Simulation summary

We ran r²SCAN+rVV10 with HSE06 band edges on P63/mmc Hf(0001) on I4/mcm TlInTe2(100) (remark: this method failed a lab check: a barrier's change between two metals on one substrate) and found that its Schottky barrier height for electrons is 0.11 eV and its Schottky barrier height for holes is 0.80 eV. We ran r²SCAN with HSE06 band edges on a EuSi2 contact on Ge(111) and found that its Schottky barrier height for electrons is 0.68 eV and its Schottky barrier height for holes is -0.03 eV. When 4H-SiC covered by LaO1.29N0.14 is calculated with r²SCAN with hybrid band edges (remark: a learned potential made the glass; this method failed a lab check: barrier for electrons), the conduction band offset (barrier for electrons) is 0.221 eV. When Nb3In on GaAs(110) is calculated with r²SCAN with HSE06 band edges (remark: this method failed its lab check), the Schottky barrier height for electrons is 0.45 eV and the Schottky barrier height for holes is 0.78 eV. When Cr(100)/ML PdSe2 is calculated with r²SCAN+rVV10 with HSE06 band edges (remark: the sheet didn't stay whole; this method failed a lab check: a barrier's change between two contacts, against spectra), the Schottky barrier height for electrons is 1.394 eV and the Schottky barrier height for holes is 0.851 eV. We ran r²SCAN with hybrid band edges on ML MoS2 covered by Y0.7Ta0.3O1.31N0.33 (remark: a learned potential made the glass; this method failed its lab check) and found that its conduction band offset (barrier for electrons) is 3.009 eV. When Be(0001) on a La2O3(0001) (A-type sesquioxide structure) substrate is calculated with r²SCAN+rVV10 with HSE06 band edges, the Schottky barrier height for electrons is 2.37 eV. We ran r²SCAN+rVV10 with HSE06 band edges on a cubic TaIr3(110)/InSe(0001) [P63/mmc] stack (remark: this method failed a lab check: a barrier's change between two metals on one substrate) and found that its Schottky barrier height for electrons is 0.10 eV and its Schottky barrier height for holes is 1.02 eV.